DFT results

HISS gives Cu2TiCaGe [I-4m2, tetragonal] a theoretical band gap of 0.0 eV.
r2SCAN predicts that Zn2GeSiN4 [I-4] has a theoretical band gap of 3.0 eV.
HSE06 predicts that HgCs2ClBr3 [Immm, orthorhombic] (-0.5% biaxial strain in the (100) plane) has a theoretical band gap of 2.2 eV.
optB86b-vdW predicts that ordered Zr0.5Ti0.5Se2 [P2/m, monoclinic] has a theoretical band gap of 0.0 eV.
rMS-RPBEl gives InSnAu2Co [P3m1, trigonal] (no spin) a theoretical band gap of 0.0 eV.
r2SCAN gives Ge3Te4 [R-3m, rhombohedral] a theoretical band gap of 0.0 eV.
HSE06 gives magnesia (MgO) [P63/mmc, hexagonal] a theoretical band gap of 6.2 eV. Experimentally, MgO (Fm-3m) has a band gap of 7.67 eV (ground-state structure, not zinc-blende).
r2SCAN predicts that Sn4AgSc2 [I4/mmm, tetragonal] has a theoretical band gap of 0.0 eV.
r2SCAN predicts that CeCu2In [Fm-3m] has a theoretical band gap of 0.0 eV. Experiment gives it a band gap of 0 eV (cubic Heusler type, a metal, no gap).
HSE06 gives ScMn2YO6 [P31m, trigonal] a theoretical band gap of 2.6 eV.
HSE06 gives GaF2 [C2/c, monoclinic] a theoretical band gap of 3.7 eV.
r2SCAN+rVV10 gives PdNiZr4 [P4/mmm, tetragonal] a theoretical band gap of 0.0 eV.